Calculated properties

[r2SCAN + spin-orbit coupling] CuRh3Fe2 (P-3m1): μ₀M_spin = 1.39 T